First-principles data

[r²SCAN+rVV10] orthorhombic Cs₃AcO₃ in No. 74: effective mass of electrons = 0.44 m_0
[r²SCAN+rVV10] C5H6O4Zn in P2/c: effective mass of electrons = 3.40 m_0